formula	symmetry	case	method	remark	result
N₂VZr	P3m1, #156	substitutional Nb on the Zr site (Nb_Zr) (site 1 of 3), 16.7% Nb	PBEsol+DMFT	doubtful: the run may have ended in a false, metastable or unconverged electronic or spin state	max. long-lived d moment (PM state) 1.805 μ_B; largest instantaneous d-electron local moment 2.363 μ_B
Al₃CoTi₂	P4/mmm, #123	-	PBEsol+DMFT	-	max. long-lived d moment (PM state) 0.305 μ_B; largest instantaneous d-electron local moment 1.666 μ_B; mass enhancement m*/m 1.397
Cr₃Mn₂Nb₂Ru	Pmmm, #47	-	PBEsol+DMFT	-	max. long-lived d moment (PM state) 2.875 μ_B; largest instantaneous d-electron local moment 3.236 μ_B
CoCs₂FS₂	P-3m1, #164	-	PBEsol+DMFT	-	max. long-lived d moment (PM state) 0.043 μ_B; largest instantaneous d-electron local moment 1.316 μ_B
NiTa	P4/mmm, #123	-	PBEsol+DMFT	-	max. long-lived d moment (PM state) 0.073 μ_B; largest instantaneous d-electron local moment 1.058 μ_B; mass enhancement m*/m 1.163
LaNiRhSi₂	I-4m2, #119	substitutional Al on the Ni site (AlNi), 1 in 5	PBEsol+DMFT	-	max. long-lived d moment (PM state) 0.125 μ_B; largest instantaneous d-electron local moment 1.179 μ_B
CN₂VW₂	P3m1, #156	neutral C-site vacancy (v_C), 24-atom cell	PBEsol+DMFT	-	max. long-lived d moment (PM state) 0.204 μ_B; largest instantaneous d-electron local moment 1.763 μ_B
GeLaNi₂Sb	P4/nmm, #129	-	PBEsol+DMFT	-	max. long-lived d moment (PM state) 0.065 μ_B; largest instantaneous d-electron local moment 0.988 μ_B; mass enhancement m*/m 1.224
CdO₆STi	P312, #149	-	PBEsol+DMFT	-	max. long-lived d moment (PM state) 0.020 μ_B; largest instantaneous d-electron local moment 1.153 μ_B
CuCrTe2	R-3m	-	PBEsol+DMFT	-	max. long-lived d moment (PM state) 3.311 μ_B; largest instantaneous d-electron local moment 3.526 μ_B
Fe₃Ga	Cmcm, #63	-	PBEsol+DMFT	-	max. long-lived d moment (PM state) 1.468 μ_B; largest instantaneous d-electron local moment 2.186 μ_B; mass enhancement m*/m 3.848
CuMnO2	P-1	-1% uniaxial strain along [100]	PBEsol+DMFT	-	max. long-lived d moment (PM state) 3.908 μ_B; largest instantaneous d-electron local moment 3.984 μ_B
H₆LiNa₂Rh	Fm-3m, #225	-	PBEsol+DMFT	-	max. long-lived d moment (PM state) 0.000 μ_B; largest instantaneous d-electron local moment 1.046 μ_B
Fe₇Pt	Pmmm, #47	-	PBEsol+DMFT	-	max. long-lived d moment (PM state) 2.285 μ_B; largest instantaneous d-electron local moment 2.593 μ_B
Co4Cu	I4/m	on the lattice of Ir4Cu	PBEsol+DMFT	-	max. long-lived d moment (PM state) 1.657 μ_B; largest instantaneous d-electron local moment 1.897 μ_B
CCrNNb	P4/mmm, #123	substitutional O on the N site (ON), 1 in 8	PBEsol+DMFT	-	max. long-lived d moment (PM state) 2.843 μ_B; largest instantaneous d-electron local moment 3.174 μ_B
Fe4Co	Fmmm	-	PBEsol+DMFT	-	max. long-lived d moment (PM state) 2.004 μ_B; largest instantaneous d-electron local moment 2.467 μ_B
CoNi₄Pt₃	P4/mmm, #123	-	PBEsol+DMFT	-	max. long-lived d moment (PM state) 1.561 μ_B; largest instantaneous d-electron local moment 1.862 μ_B
CrNi₄Se₈	F-43m, #216	-	PBEsol+DMFT	not the ground state	max. long-lived d moment (PM state) 2.602 μ_B; largest instantaneous d-electron local moment 3.146 μ_B